Simulation summary

| formula | space group | case | theory | tensile surface stress τ averaged over in-plane directions [N/m] |
|---|---|---|---|---|
| gamma′-Fe4N | Pm-3m | (111) surface, ending in half a plane of N over 4 Fe | r²SCAN | 1.5 |
| Ru$_{2}$MnGe | Fm$\bar{3}$m | (110) face, Ru$_{2}$MnGe termination above Ru$_{2}$MnGe | r²SCAN | 3.1 |